Simulation summary

formula, space group, functional, remark, calculated non-polar reference's band gap [eV]
silver gallium sulfide, Pna2₁, r2SCAN, -, 0.81
KPrSiSe₄, P2₁, r2SCAN+rVV10, 4f levels left out, 2.22
NH4LiBeF4, Pna21, r2SCAN, -, 7.03
Na₃Ca₃AlP₄, P6₃mc, r2SCAN, -, 0.59